Computed values

| Formula | Symmetry | Functional | Result |
|---|---|---|---|
| Ag2 Hg1 Se2 Sn1 Te2 | Fmm2 | DFT-PBEsol | unit cell volume (32 atoms) 962.7 Å³ |
| Br3 Np1 | P6<sub>3</sub>/m | LDA+U | unit cell volume 225.9 Å³; number of formula units Z 2 |